Cs₆SeCl₄ (space group R3̄c, rhombohedral) by r²SCAN+rVV10 => magnetic moment 0.00 μB/formula unit
HgAgYCaO₄ (space group P2/m, monoclinic) by r2SCAN => magnetic moment 0.00 μB/formula unit
AlRu₂Th₂ (space group C2/c, monoclinic) by BEEF-vdW => magnetic moment 0.00 μB/formula unit
WLaSr₃N₅ (space group P2₁/c, monoclinic) by r2SCAN => magnetic moment 0.00 μB/formula unit
TcPtB (space group R-3m) by r2SCAN => magnetic moment 0.00 μB/formula unit
ZnY₂N₂S (space group R3̄m, rhombohedral) by PBEsol => magnetic moment 0.00 μB/formula unit
Cr₂Hf₄BN (space group P3̄m1, trigonal) by PBEsol (remark: another spin order may be lower) => magnetic moment 4.36 μB/formula unit
EuCl₂·2H₂O (space group C2/m, monoclinic) by r²SCAN+D3 (remark: the magnetic order is undecided) => magnetic moment 7.00 μB/formula unit
NiTiO3 (space group R3c) by PBE => magnetic moment 0.00 μB/formula unit
CdNiO₄ (space group Amm2, orthorhombic) by vdW-DF-C09 => magnetic moment 0.24 μB/formula unit
clinopyroxene VNaGe₂O₆ by PBE+U (remark: other calculations of this phase find no net moment) => magnetic moment 2.0 μB/formula unit
Sc₇La₈SrO₂₄ (space group P1̄, triclinic) by HSE06 (remark: the magnetic order is undecided) => magnetic moment 1.00 μB/formula unit
α-FeSO4 (space group Cmcm) by PBEsol (remark: other calculations of this phase find no net moment) => magnetic moment 4.00 μB/formula unit
WAgS₂I (space group P2/c, monoclinic) by r²SCAN+rVV10 => magnetic moment 0.00 μB/formula unit
WVZr₂ (space group R3̄m, rhombohedral) by v2-sregTM => magnetic moment 0.00 μB/formula unit
Y3Ga3Si (space group Imm2) by r2SCAN => magnetic moment 0.69 μB/formula unit
rutile MnF2 (space group P42/mnm) by r²SCAN+rVV10 => magnetic moment 0.00 μB/formula unit
Nb₂LaBaO₆ (space group Cmmm, orthorhombic) by r2SCAN (remark: the magnetic order is undecided) => magnetic moment 0.00 μB/formula unit
NbSe (space group Pnma, orthorhombic) by r²SCAN+rVV10 => magnetic moment 0.00 μB/formula unit
Zn₂Ca₂KC₆Cl (space group P3m1, trigonal) by r²SCAN+rVV10 => magnetic moment 0.00 μB/formula unit
perovskite NiKF₃ (space group Pm3̄m, cubic) by HSE06 => magnetic moment 0.00 μB/formula unit
W₃Cr₃B₈ (space group P1̄, triclinic) by r2SCAN (remark: another spin order may be lower) => magnetic moment 5.73 μB/formula unit
Sn₂Ga₂O₃ (space group P3̄, trigonal) by r²SCAN+rVV10 => magnetic moment 0.00 μB/formula unit
Mn3Ni3Sn2 (space group P4mm) by LDA (VWN) (remark: another spin order may be lower) => magnetic moment 8.22 μB/formula unit
RuLi₅O₄ (space group C2/m, monoclinic) by PBEsol+SOC (remark: other calculations of this phase find no net moment) => magnetic moment 2.98 μB/formula unit
NiCo₃Rh₂ (space group C2/m, monoclinic) by LDA (remark: another spin order may be lower) => magnetic moment 5.95 μB/formula unit
half-Heusler PdMgSb by r²SCAN+rVV10 => magnetic moment 0.00 μB/formula unit
Ti2Cd (space group P63/mmc) by HSE03 (remark: another spin order may be lower) => magnetic moment 2.15 μB/formula unit
Sc₄Cs₂S₅ (space group P3̄m1, trigonal) by r²SCAN+rVV10 (remark: the magnetic order is undecided) => magnetic moment 0.51 μB/formula unit
Co₁₀EuSi₂ (space group P4/nmm, tetragonal) by PBE+U (remark: another spin order may be lower) => magnetic moment 5.84 μB/formula unit
VSe (space group P6₃/mmc, hexagonal) by HISS (remark: not the ground state) => magnetic moment 3.0 μB/formula unit
NpFeCd₂O₆ (space group P1̄, triclinic) by r²SCAN+U => magnetic moment 5.0 μB/formula unit